First-principles data

compound, space group, case, theory, remark, result
beta-Ga2O3, C2/m, interstitial Ti, r2SCAN with HSE06 band edges, further charges may be stable, transition level above valence band (+2/+1) 4.06 eV; transition level below conduction band (+2/+1) 0.12 eV
Be2PN3, "Cmc21, orthorhombic", "O substituting for N, 8b site (0.16, 0.17, 0.38)", HSE06 hybrid DFT, -, transition level above valence band (+1/-1) 4.83 eV; transition level below conduction band (+1/-1) 1.50 eV
AlN, -, Ge–Ge complex (Ge_Al–Ge_Al), r2SCAN meta-GGA, the host may rearrange around Ge_Al–Ge_Al(-2), transition level above valence band (0/-2) 4.47 eV
cubic Mg3P2, -, Li substituting for Mg, r2SCAN with HSE06 band edges, further charges may be stable, transition level above valence band (+3/0) 0.06 eV; transition level below conduction band (+3/0) 2.19 eV; transition level above valence band (0/-1) 0.33 eV; transition level below conduction band (0/-1) 1.92 eV
Ruddlesden-Popper K3Zn2F7, -, In substituting for Zn, HSE06 hybrid DFT, -, transition level above valence band (+1/-1) 5.16 eV; transition level below conduction band (+1/-1) 1.47 eV
"amorphous O-Ti (33.3 at.% Ti, balance O)", -, "Lu substituting for Ti, site average", r2SCAN meta-GGA, the same calculation in HSE06 failed its lab check; a learned potential made the glass, transition level above valence band (0/-1) 0.32 eV
"amorphous O-Y (40 at.% Y, balance O)", -, "Zr substituting for Y, site average", HSE06 hybrid DFT, this method failed its lab check; a learned potential made the glass; the carrier often lies away from the defect, transition level above valence band (+1/-1) 4.77 eV; transition level below conduction band (+1/-1) 0.43 eV
delafossite AgScO2, "R-3m, rhombohedral", Sc vacancy, r2SCAN with HSE06 band edges, further charges may be stable, transition level above valence band (-2/-3) 0.95 eV; transition level below conduction band (-2/-3) 2.56 eV
CdTe, -, Cd vacancy, r2SCAN meta-GGA, -, transition level above valence band (0/-2) 0.23 eV
SrCa2P2, P-3m1, P vacancy, HSE06 hybrid DFT, further charges may be stable, transition level above valence band (+2/+1) 0.91 eV; transition level below conduction band (+2/+1) 1.41 eV
Ca4GeP4, "P42/nmc, tetragonal", P-on-Ge antisite, r2SCAN with HSE06 band edges, further charges may be stable, transition level above valence band (+1/0) 0.78 eV; transition level below conduction band (+1/0) 0.03 eV
Zr3O3N2, "Cm, monoclinic", "Cl substituting for O, Wyckoff site 2a, x = 0.9, y = 0, z = 0.55", r2SCAN with HSE06 band edges, -, transition level above valence band (+1/0) 3.33 eV; transition level below conduction band (+1/0) 0.55 eV; transition level above valence band (0/-1) 3.59 eV; transition level below conduction band (0/-1) 0.29 eV
ordered Ba1.5Ca0.5Si, "Ibam, orthorhombic", Ho substituting for Ca, HSE06 hybrid DFT, further charges may be stable; 4f levels left out, transition level above valence band (+1/0) 0.34 eV; transition level below conduction band (+1/0) 0.00 eV
MgZnO2, Pmc21, Fe on Mg's site, HSE06 hybrid DFT, -, transition level above valence band (+1/0) 2.92 eV; transition level below conduction band (+1/0) 0.94 eV
La2ZnPdO6, "P21/c, monoclinic", O self-interstitial, r2SCAN with HSE06 band edges, further charges may be stable, transition level above valence band (0/-2) 2.91 eV; transition level below conduction band (0/-2) 0.03 eV
alpha-Al2O3, "R-3c, rhombohedral", C–Zr complex (C_O–Zr_Al), HSE06 hybrid DFT, C_O–Zr_Al(+7) has rearranged away from the named sites; C_O–Zr_Al(+7) may not be converged; C_O–Zr_Al(+5) may not be converged; the host may rearrange around C_O–Zr_Al(+5); the host may rearrange around C_O–Zr_Al(+7), transition level above valence band (+7/+5) 0.42 eV; transition level below conduction band (+7/+5) 7.68 eV
Mg6TiO8, "Fm-3m, cubic", Mg self-interstitial, r2SCAN with HSE06 band edges, further charges may be stable, transition level above valence band (+2/+1) 3.79 eV; transition level below conduction band (+2/+1) 1.68 eV
AgMgVO4, Pnma, Ag on Mg's site, HSE06 hybrid DFT, -, transition level above valence band (+1/0) 0.07 eV; transition level below conduction band (+1/0) 3.75 eV; transition level above valence band (0/-1) 1.02 eV; transition level below conduction band (0/-1) 2.79 eV
CsK2Ho(PO4)2, "P-3m1, trigonal", "F substituting for O, Wyckoff position 2d (1/3, 2/3, 0.92)", HSE06 hybrid DFT, 4f levels left out, transition level above valence band (+1/-1) 4.44 eV; transition level below conduction band (+1/-1) 2.36 eV
FeOCl-type TiNI, -, Nb substituting for Ti, HSE06 hybrid DFT, -, transition level above valence band (+1/0) 0.55 eV; transition level below conduction band (+1/0) 0.00 eV
KNa2P3O9, P-1, "N on O's site, site 2i at 0.15 0.87 0.35", HSE06 hybrid DFT, -, transition level above valence band (0/-1) 2.44 eV; transition level below conduction band (0/-1) 4.72 eV
GaVO4, "C2/m, monoclinic", "N substituting for O, 4i site at (0.14, 0, 1.0)", HSE06 hybrid DFT, -, transition level above valence band (+3/+2) 1.46 eV; transition level below conduction band (+3/+2) 2.25 eV
GeAsSe, "Pnna, orthorhombic", As vacancy, DD-RSH-CAM, -, transition level above valence band (+3/+2) 0.06 eV; transition level below conduction band (+3/+2) 2.50 eV; transition level above valence band (+2/+1) 0.33 eV; transition level below conduction band (+2/+1) 2.23 eV; transition level above valence band (+1/0) 1.04 eV; transition level below conduction band (+1/0) 1.52 eV
baddeleyite (ZrO2), -, C–C complex (C_O–C_O), HSE06 hybrid DFT, a level of C_O–C_O may be missing, transition level above valence band (0/-2) 4.08 eV; transition level below conduction band (0/-2) 1.12 eV; transition level above valence band (-2/-4) 4.57 eV; transition level below conduction band (-2/-4) 0.63 eV